- tetragonal MgCsSb in P4/nmm, no. 129: r²SCAN+rVV10 cell volume V (Z = 2) 214.1 Å³
- cubic AlFeY2O6 in Fm-3m, no. 225: DFT-PBE unit-cell volume (Z = 4) 413.0 Å³, volume per atom 10.33 Å³